DFT results

a-GeTe (atomic ratio Ge:Te = 34:66) by r2SCAN+rVV10 (remark: a learned potential made the glass) => phonon heat capacity Cv(100 K) in the harmonic approximation 0.182 kJ/(kg K), phonon heat capacity Cv(150 K) in the harmonic approximation 0.205 kJ/(kg K), phonon heat capacity Cv(200 K) in the harmonic approximation 0.215 kJ/(kg K), phonon heat capacity Cv(250 K) in the harmonic approximation 0.220 kJ/(kg K), phonon heat capacity Cv(300 K) in the harmonic approximation 0.222 kJ/(kg K), phonon heat capacity Cv(400 K) in the harmonic approximation 0.225 kJ/(kg K)
a-AgSbTe (atomic ratio Ag:Sb:Te = 3.9:33.6:62.5) by r2SCAN+rVV10 (remark: a learned potential made the glass) => phonon heat capacity Cv(500 K) in the harmonic approximation 0.198 kJ/(kg K), phonon heat capacity Cv(600 K) in the harmonic approximation 0.199 kJ/(kg K)
a-Ti14.8Ge10.6Ta6.8O67.8 by r2SCAN+rVV10 (remark: a learned potential made the glass) => phonon heat capacity Cv(500 K) in the harmonic approximation 0.573 kJ/(kg K), phonon heat capacity Cv(600 K) in the harmonic approximation 0.597 kJ/(kg K)
amorphous Al53Ge36Sr11 oxide by r2SCAN+rVV10 (remark: a learned potential made the glass) => phonon heat capacity Cv(100 K) in the harmonic approximation 0.219 kJ/(kg K), phonon heat capacity Cv(150 K) in the harmonic approximation 0.341 kJ/(kg K), phonon heat capacity Cv(200 K) in the harmonic approximation 0.442 kJ/(kg K), phonon heat capacity Cv(250 K) in the harmonic approximation 0.524 kJ/(kg K), phonon heat capacity Cv(300 K) in the harmonic approximation 0.588 kJ/(kg K), phonon heat capacity Cv(400 K) in the harmonic approximation 0.677 kJ/(kg K)
a-Zn29.9In11.5Ga4.6O54 by r2SCAN+rVV10 (remark: a learned potential made the glass) => phonon heat capacity Cv(500 K) in the harmonic approximation 0.511 kJ/(kg K), phonon heat capacity Cv(600 K) in the harmonic approximation 0.525 kJ/(kg K)
a-In24.9Zn18.8O56.2 by r2SCAN+rVV10 (remark: a learned potential made the glass) => phonon heat capacity Cv(500 K) in the harmonic approximation 0.458 kJ/(kg K), phonon heat capacity Cv(600 K) in the harmonic approximation 0.470 kJ/(kg K)
amorphous CoSiP alloy (atomic ratio Co:Si:P = 77:13:10) by r²SCAN (remark: a learned potential made the glass) => phonon heat capacity Cv(100 K) in the harmonic approximation 0.234 kJ/(kg K), phonon heat capacity Cv(150 K) in the harmonic approximation 0.328 kJ/(kg K), phonon heat capacity Cv(200 K) in the harmonic approximation 0.380 kJ/(kg K), phonon heat capacity Cv(250 K) in the harmonic approximation 0.411 kJ/(kg K), phonon heat capacity Cv(300 K) in the harmonic approximation 0.429 kJ/(kg K), phonon heat capacity Cv(400 K) in the harmonic approximation 0.450 kJ/(kg K)
a-SiC1.929N0.643 (2.683 g/cc) by r2SCAN+rVV10 (remark: a learned potential made the glass; the alloy has partly unmixed) => phonon heat capacity Cv(100 K) in the harmonic approximation 0.147 kJ/(kg K), phonon heat capacity Cv(150 K) in the harmonic approximation 0.304 kJ/(kg K), phonon heat capacity Cv(200 K) in the harmonic approximation 0.463 kJ/(kg K), phonon heat capacity Cv(250 K) in the harmonic approximation 0.608 kJ/(kg K), phonon heat capacity Cv(300 K) in the harmonic approximation 0.734 kJ/(kg K), phonon heat capacity Cv(400 K) in the harmonic approximation 0.931 kJ/(kg K)
amorphous Si50Ge20Se30 by r2SCAN+rVV10 (remark: a learned potential made the glass) => phonon heat capacity Cv(100 K) in the harmonic approximation 0.234 kJ/(kg K), phonon heat capacity Cv(150 K) in the harmonic approximation 0.311 kJ/(kg K), phonon heat capacity Cv(200 K) in the harmonic approximation 0.362 kJ/(kg K), phonon heat capacity Cv(250 K) in the harmonic approximation 0.395 kJ/(kg K), phonon heat capacity Cv(300 K) in the harmonic approximation 0.416 kJ/(kg K), phonon heat capacity Cv(400 K) in the harmonic approximation 0.440 kJ/(kg K)
a-In15.4Zn13.8Hf11.3O59.5 by r2SCAN+rVV10 (remark: a learned potential made the glass) => phonon heat capacity Cv(100 K) in the harmonic approximation 0.162 kJ/(kg K), phonon heat capacity Cv(150 K) in the harmonic approximation 0.232 kJ/(kg K), phonon heat capacity Cv(200 K) in the harmonic approximation 0.285 kJ/(kg K), phonon heat capacity Cv(250 K) in the harmonic approximation 0.323 kJ/(kg K), phonon heat capacity Cv(300 K) in the harmonic approximation 0.350 kJ/(kg K), phonon heat capacity Cv(400 K) in the harmonic approximation 0.384 kJ/(kg K)
amorphous FeCoWB alloy (atomic ratio Fe:Co:W:B = 50:31:9:10) by r²SCAN (remark: a learned potential made the glass; some cells are partly ordered) => phonon heat capacity Cv(500 K) in the harmonic approximation 0.373 kJ/(kg K), phonon heat capacity Cv(600 K) in the harmonic approximation 0.378 kJ/(kg K)
a-Si15.7Al12.2Hf11.4O37N23.7 by r2SCAN+rVV10 (remark: a learned potential made the glass) => phonon heat capacity Cv(500 K) in the harmonic approximation 0.551 kJ/(kg K), phonon heat capacity Cv(600 K) in the harmonic approximation 0.581 kJ/(kg K)
a-Zr17.2Hf10.3La6.9O65.5 by r2SCAN+rVV10 (remark: a learned potential made the glass) => phonon heat capacity Cv(100 K) in the harmonic approximation 0.151 kJ/(kg K), phonon heat capacity Cv(150 K) in the harmonic approximation 0.227 kJ/(kg K), phonon heat capacity Cv(200 K) in the harmonic approximation 0.285 kJ/(kg K), phonon heat capacity Cv(250 K) in the harmonic approximation 0.327 kJ/(kg K), phonon heat capacity Cv(300 K) in the harmonic approximation 0.357 kJ/(kg K), phonon heat capacity Cv(400 K) in the harmonic approximation 0.395 kJ/(kg K)
amorphous Hf78Y22 oxynitride with 47% N by r2SCAN+rVV10 (remark: a learned potential made the glass) => phonon heat capacity Cv(100 K) in the harmonic approximation 0.119 kJ/(kg K), phonon heat capacity Cv(150 K) in the harmonic approximation 0.172 kJ/(kg K), phonon heat capacity Cv(200 K) in the harmonic approximation 0.213 kJ/(kg K), phonon heat capacity Cv(250 K) in the harmonic approximation 0.244 kJ/(kg K), phonon heat capacity Cv(300 K) in the harmonic approximation 0.266 kJ/(kg K), phonon heat capacity Cv(400 K) in the harmonic approximation 0.295 kJ/(kg K)
a-Sn21.1In9.7Ga5O64.2 by r2SCAN+rVV10 (remark: a learned potential made the glass) => phonon heat capacity Cv(100 K) in the harmonic approximation 0.160 kJ/(kg K), phonon heat capacity Cv(150 K) in the harmonic approximation 0.239 kJ/(kg K), phonon heat capacity Cv(200 K) in the harmonic approximation 0.300 kJ/(kg K), phonon heat capacity Cv(250 K) in the harmonic approximation 0.346 kJ/(kg K), phonon heat capacity Cv(300 K) in the harmonic approximation 0.380 kJ/(kg K), phonon heat capacity Cv(400 K) in the harmonic approximation 0.423 kJ/(kg K)
a-Zr26La5.5Hf2.7O65.8 by r2SCAN+rVV10 (remark: a learned potential made the glass) => phonon heat capacity Cv(500 K) in the harmonic approximation 0.481 kJ/(kg K), phonon heat capacity Cv(600 K) in the harmonic approximation 0.496 kJ/(kg K)
a-Ti22Nb5.6Ga3Zr2.3O67.1 by r2SCAN+rVV10 (remark: a learned potential made the glass) => phonon heat capacity Cv(100 K) in the harmonic approximation 0.219 kJ/(kg K), phonon heat capacity Cv(150 K) in the harmonic approximation 0.352 kJ/(kg K), phonon heat capacity Cv(200 K) in the harmonic approximation 0.457 kJ/(kg K), phonon heat capacity Cv(250 K) in the harmonic approximation 0.537 kJ/(kg K), phonon heat capacity Cv(300 K) in the harmonic approximation 0.595 kJ/(kg K), phonon heat capacity Cv(400 K) in the harmonic approximation 0.672 kJ/(kg K)
a-ZrTiN (atomic ratio Zr:Ti:N = 72:18:10) by r²SCAN (remark: a learned potential made the glass; some cells are partly ordered) => phonon heat capacity Cv(500 K) in the harmonic approximation 0.320 kJ/(kg K), phonon heat capacity Cv(600 K) in the harmonic approximation 0.322 kJ/(kg K)
a-La13.9Ti13.2Si8.6O64.3 by r2SCAN+rVV10 (remark: a learned potential made the glass) => phonon heat capacity Cv(100 K) in the harmonic approximation 0.202 kJ/(kg K), phonon heat capacity Cv(150 K) in the harmonic approximation 0.299 kJ/(kg K), phonon heat capacity Cv(200 K) in the harmonic approximation 0.374 kJ/(kg K), phonon heat capacity Cv(250 K) in the harmonic approximation 0.430 kJ/(kg K), phonon heat capacity Cv(300 K) in the harmonic approximation 0.473 kJ/(kg K), phonon heat capacity Cv(400 K) in the harmonic approximation 0.531 kJ/(kg K)
a-Hf24.7Nb7.4O67.9 by r2SCAN+rVV10 (remark: a learned potential made the glass) => phonon heat capacity Cv(500 K) in the harmonic approximation 0.359 kJ/(kg K), phonon heat capacity Cv(600 K) in the harmonic approximation 0.372 kJ/(kg K)
a-Sn23.9In11.3O64.8 by r2SCAN+rVV10 (remark: a learned potential made the glass) => phonon heat capacity Cv(100 K) in the harmonic approximation 0.156 kJ/(kg K), phonon heat capacity Cv(150 K) in the harmonic approximation 0.232 kJ/(kg K), phonon heat capacity Cv(200 K) in the harmonic approximation 0.291 kJ/(kg K), phonon heat capacity Cv(250 K) in the harmonic approximation 0.336 kJ/(kg K), phonon heat capacity Cv(300 K) in the harmonic approximation 0.368 kJ/(kg K), phonon heat capacity Cv(400 K) in the harmonic approximation 0.409 kJ/(kg K)
a-Zn35.1Si9.9O55 by r2SCAN+rVV10 (remark: a learned potential made the glass) => phonon heat capacity Cv(500 K) in the harmonic approximation 0.634 kJ/(kg K), phonon heat capacity Cv(600 K) in the harmonic approximation 0.657 kJ/(kg K)
amorphous Sb27Ge20Se53 by r2SCAN+rVV10 (remark: a learned potential made the glass) => phonon heat capacity Cv(500 K) in the harmonic approximation 0.275 kJ/(kg K), phonon heat capacity Cv(600 K) in the harmonic approximation 0.276 kJ/(kg K)
a-Hf17.5Ta8.6Si5.7O68.1 by r2SCAN+rVV10 (remark: a learned potential made the glass) => phonon heat capacity Cv(100 K) in the harmonic approximation 0.128 kJ/(kg K), phonon heat capacity Cv(150 K) in the harmonic approximation 0.189 kJ/(kg K), phonon heat capacity Cv(200 K) in the harmonic approximation 0.237 kJ/(kg K), phonon heat capacity Cv(250 K) in the harmonic approximation 0.274 kJ/(kg K), phonon heat capacity Cv(300 K) in the harmonic approximation 0.303 kJ/(kg K), phonon heat capacity Cv(400 K) in the harmonic approximation 0.341 kJ/(kg K)
a-GeSbTeSe (atomic ratio Ge:Sb:Te:Se = 31:23:21:25) by r2SCAN+rVV10 (remark: a learned potential made the glass) => phonon heat capacity Cv(500 K) in the harmonic approximation 0.254 kJ/(kg K), phonon heat capacity Cv(600 K) in the harmonic approximation 0.255 kJ/(kg K)
a-Hf26.9Al6.7Si5.9O30.3N30.3 by r2SCAN+rVV10 (remark: a learned potential made the glass) => phonon heat capacity Cv(100 K) in the harmonic approximation 0.117 kJ/(kg K), phonon heat capacity Cv(150 K) in the harmonic approximation 0.175 kJ/(kg K), phonon heat capacity Cv(200 K) in the harmonic approximation 0.223 kJ/(kg K), phonon heat capacity Cv(250 K) in the harmonic approximation 0.262 kJ/(kg K), phonon heat capacity Cv(300 K) in the harmonic approximation 0.291 kJ/(kg K), phonon heat capacity Cv(400 K) in the harmonic approximation 0.332 kJ/(kg K)
amorphous WSi alloy (atomic ratio W:Si = 76:24) by r²SCAN (remark: a learned potential made the glass) => phonon heat capacity Cv(500 K) in the harmonic approximation 0.165 kJ/(kg K), phonon heat capacity Cv(600 K) in the harmonic approximation 0.167 kJ/(kg K)
a-In30.8Hf7.7O61.5 by r2SCAN+rVV10 (remark: a learned potential made the glass) => phonon heat capacity Cv(100 K) in the harmonic approximation 0.153 kJ/(kg K), phonon heat capacity Cv(150 K) in the harmonic approximation 0.220 kJ/(kg K), phonon heat capacity Cv(200 K) in the harmonic approximation 0.271 kJ/(kg K), phonon heat capacity Cv(250 K) in the harmonic approximation 0.309 kJ/(kg K), phonon heat capacity Cv(300 K) in the harmonic approximation 0.335 kJ/(kg K), phonon heat capacity Cv(400 K) in the harmonic approximation 0.367 kJ/(kg K)
a-GeSiTeS (atomic ratio Ge:Si:Te:S = 19:30:14:37) by r2SCAN+rVV10 (remark: a learned potential made the glass) => phonon heat capacity Cv(500 K) in the harmonic approximation 0.454 kJ/(kg K), phonon heat capacity Cv(600 K) in the harmonic approximation 0.462 kJ/(kg K)
amorphous Sb20Ge18Se62 by r2SCAN+rVV10 (remark: a learned potential made the glass) => phonon heat capacity Cv(500 K) in the harmonic approximation 0.284 kJ/(kg K), phonon heat capacity Cv(600 K) in the harmonic approximation 0.285 kJ/(kg K)
a-Zn32.7Hf8.5In3.6O55.2 by r2SCAN+rVV10 (remark: a learned potential made the glass) => phonon heat capacity Cv(100 K) in the harmonic approximation 0.192 kJ/(kg K), phonon heat capacity Cv(150 K) in the harmonic approximation 0.271 kJ/(kg K), phonon heat capacity Cv(200 K) in the harmonic approximation 0.330 kJ/(kg K), phonon heat capacity Cv(250 K) in the harmonic approximation 0.373 kJ/(kg K), phonon heat capacity Cv(300 K) in the harmonic approximation 0.403 kJ/(kg K), phonon heat capacity Cv(400 K) in the harmonic approximation 0.440 kJ/(kg K)
a-Na14.6Si14.6Al13.7O57.1 by r2SCAN+rVV10 (remark: a learned potential made the glass) => phonon heat capacity Cv(100 K) in the harmonic approximation 0.334 kJ/(kg K), phonon heat capacity Cv(150 K) in the harmonic approximation 0.499 kJ/(kg K), phonon heat capacity Cv(200 K) in the harmonic approximation 0.630 kJ/(kg K), phonon heat capacity Cv(250 K) in the harmonic approximation 0.735 kJ/(kg K), phonon heat capacity Cv(300 K) in the harmonic approximation 0.820 kJ/(kg K), phonon heat capacity Cv(400 K) in the harmonic approximation 0.943 kJ/(kg K)